Cr3Co4Zn in R-3m by PBEsol -> magnetic moment per atom 1.0 μB per atom
sodium magnesium rhodium oxide Na2MgRhO4 in P2/m, monoclinic by r²SCAN -> magnetic moment per atom 0.1 μB per atom
iron nickel germanide FeNi6Ge in P4/mmm, tetragonal, uniaxial strain ε = +1.6% along [001] by SCAN -> magnetic moment per atom 0.8 μB per atom
ruthenium nickel silicide RuNiSi, (001)-oriented film, thickness: approx. 10 Å, indexing: ordered cell, substitution: Co for outermost Ni by HISS -> magnetic moment per atom 0.6 μB per atom
Pt-Ni-Cu compound Pt4NiCu5 in P4/mmm, tetragonal by TM -> magnetic moment per atom 0.1 μB per atom
tungsten molybdenum vanadium telluride W2MoVTe8 in P3m1, trigonal by LDA -> magnetic moment per atom 0.1 μB per atom
strontium plutonium nitride SrPuN2 in P63/mmc, hexagonal by r²SCAN -> magnetic moment per atom 1.0 μB per atom
Sr2MgO2Cl2 in I4/mmm by r²SCAN+rVV10 -> magnetic moment per atom 0.0 μB per atom
Fe2Se3 in C2/m by r²SCAN -> magnetic moment per atom 0.0 μB per atom
potassium rhodium uranium sulfide KRhUS3 in Cmcm, orthorhombic by r²SCAN -> magnetic moment per atom 0.2 μB per atom
Ta-Nb-W compound Ta4Nb5W2 in P-1, triclinic by r²SCAN -> magnetic moment per atom 0.0 μB per atom
KNO2 in P21/c, monoclinic by r²SCAN -> magnetic moment per atom 0.0 μB per atom